At the r²SCAN level, Sc5TeSe5 (space group C2/m) shows a D(EF) with spin-orbit interaction of 0.46 per eV per atom.
According to r2SCAN + SOC, holes in Ba6Te5Se (space group C2/m) has a Seebeck coefficient at 300 K and a carrier concentration of 1e+18 cm⁻³ of 494 μV/K, a Seebeck coefficient at 300 K and a carrier concentration of 1e+19 cm⁻³ of 299 μV/K, a Seebeck coefficient at 300 K and a carrier concentration of 1e+20 cm⁻³ of 126 μV/K and a Seebeck coefficient at 300 K and a carrier concentration of 1e+21 cm⁻³ of 46 μV/K.
At the r2SCAN+rVV10 level, double perovskite LiBa2ReO6 (space group Fm-3m) shows a modulus of rigidity (G) of 52 GPa and an elastic modulus of 133 GPa.
At the HSE level, a magnesium interstitial defect in zirconia (space group Pca2_1) (remark: further charges may be stable) shows a zero-phonon line (ZPL) for hole capture at q = +1 of 4.76 eV, a lattice reorganization energy λ (h⁺ capture, initial q = +1) of 1.23 eV, a mean phonon energy ħω for hole capture at q = +1 of 59 meV, a lower bound on the electron–phonon coupling strength (Huang–Rhys S) for hole capture at defect charge +1 of 20.7, a classical activation energy for non-radiative capture of a hole by the defect with charge +1 of 2.53 eV and a luminescence peak if a centre of charge +1 captures a hole radiatively of 3.53 eV.
According to r2SCAN+rVV10, Ba7Bi3O2 (space group I4/mmm) has a cell volume per atom of 35 Å^3/atom.
According to r2SCAN with HSE06 band edges, a hydrogen interstitial defect in Au3SnP7 (space group P2_1/m) (at the chemical potential limit most favorable to the defect) has a formation energy ΔEf with the Fermi level at the center of the bandgap of 1.54 eV.
According to r²SCAN, the XPS Al 2p signal of gamma-titanium aluminide (reference: aluminium, in space group 225) has an electron binding energy with the Fermi level taken as zero of 71.69 eV, a ΔBE of -1.01 eV, an initial-state component of the XPS chemical shift of -1.22 eV and a final-state part of the XPS binding energy shift of 0.21 eV.
According to r2SCAN+rVV10, GaAlP2 (space group I-42d) has a modulus of rigidity (G) of 54 GPa and an elastic modulus of 135 GPa.
At the r2SCAN+U with independent particles and HSE06's gap, at long wavelengths level, Sr2V3O9 (space group Cc) (gap: HSE06, wavelength: 270, thickness: 500) shows an index of refraction n(λ → ∞) at the independent-particle level of 2.02 and an IPA birefringence Δn(0) in the static limit of 0.036.
At the HSE level, Rb2HgCdF6 (space group Fm-3m) shows a theoretical minimum vertical gap between the valence and conduction bands of 3.60 eV, a theoretical band-gap energy (incl. SOC) of 3.52 eV and a theoretical direct gap Eg,dir with spin-orbit coupling included of 3.52 eV.
According to EAM (force field), TaWMo3 (space group Cm) has a cell volume per atom of 16 Å^3/atom.
At the r2SCAN+rVV10 level, Fm-3m Rb2Te(110) on Fd-3m Si(100), fit 4 shows a smallest cross-interface atomic separation of 2.57 Å and an interface dipole Δ of -2.38 eV.
According to r²SCAN, Ca3Pd4In4 (space group Immm) has a density of states at the Fermi energy of 0.43 per eV per atom.
According to r²SCAN, Mg3Y2Mn (space group P4/mmm) (remark: doubtful: it relaxed to a cell whose proportions differ from the given one's by over 8%) has a lowest zone-center optical phonon frequency (negative if imaginary) of 90.45 1/cm.
At the r²SCAN level, Ti2IrPd (space group Fm-3m) shows a density of states at the Fermi energy of 0.88 per eV per atom.
According to optB88-vdW, Sn2C3 (space group Imma) (remark: doubtful: it includes the strain energy of another functional's geometry) has a formation energy from the elements of 1.1 eV atom⁻¹.
According to GGA-PBEsol, MoRu3 (space group Pmm2) has a dimensionless electron–phonon coupling λel-ph of 0.667 and an electron mean free path λ (300 K) of 4.851 nm.
According to r²SCAN, a neutral yttrium vacancy defect in Y(SeO4)F (space group C2/m) (Y-rich) has a formation energy before relaxation of 19.08 eV and a change in total magnetic moment of 1 μ_B.
According to r²SCAN, silicon replacing germanium at the interface between NiGe(010) and Ge(001) (0.78×10¹⁴ cm⁻²) (remark: an idealized interface; this method failed its lab check) has an energy of segregation from the germanium interior to the interface of -0.39 eV and a ΔE_seg (NiGe bulk → interface) of -0.01 eV.
According to r²SCAN, BaGeSb2 (101) (space group I-42d) has an E_surf of 0.4 J/m².
At the r2SCAN with HSE06 band edges level, a manganese dopant on a magnesium site in MgZnS2 (space group P-4m2) shows a free-to-bound emission linewidth at 300 K (electron capture in charge state +1) of 0.36 eV.
At the r2SCAN + SOC level, p-type carriers in CaSb2Te4 (space group R-3m) (remark: The undoped crystal's own electrons and holes change the coefficient by 10 μV/K or more up to 10¹⁸ per cm³ at 600 K and up to 10¹⁹ at 900 K, and the second set's often at heavier doping and lower temperature too. Those values, of which some even have their sign reversed, hang on the gap, and on giving electrons and holes the same relaxation time. r2SCAN usually makes a gap too narrow. HSE06 gives these bands a gap of 0.53 eV) shows a Seebeck coefficient at 300 K and a carrier concentration of 1e+18 cm⁻³ of 336 μV/K, a Seebeck coefficient at 300 K and a carrier concentration of 1e+19 cm⁻³ of 176 μV/K and a Seebeck coefficient at 300 K and a carrier concentration of 1e+20 cm⁻³ of 81 μV/K.
According to r2SCAN+U, CsMnPuCl6 (space group P312) has a formation energy relative to the convex hull of 31 meV atom⁻¹ and a ρ of 3.34 g/cc.
At the DFT-LDA level, AgInGa4Te4Se4 (space group P-42m) shows a cell volume per atom of 27 Å^3/atom.